First-principles data

Task: estimate the r2SCAN+rVV10 with HSE06 band edges result for I4/mmm Bi2O2Te(101) on P63/mmc WSe2(0001), fit 2.
Answer: VBO (Bi₂O₂Te − WSe₂) 0.568 eV and CBO (Bi₂O₂Te − WSe₂) -0.646 eV